Simulation summary

When FeIr₅ in P4/mmm, #123 is calculated with r2SCAN meta-GGA, the maximum atomic magnetic moment μ_max is 3.02 μ_B, the saturation magnetization is 0.00 T, the abs(P(EF)) is 0.0 % and the energy of the lowest non-ferromagnetic order relative to the ferromagnetic state is -115 meV per magnetic atom.